We ran PBEsol on ZrSrO₃ [Pnma] and found that its volume of the conventional unit cell (Z = 4) is 274.3 Å³.